lead sulfide (PbS) (P63mc) | rev-vdW-DF2 | cell volume 108.1 Å³ | number of formula units Z 2
Al1 B2 Ga2 N5 (Cm) | B3LYP | cell volume (Z = 2) 179.6 Å³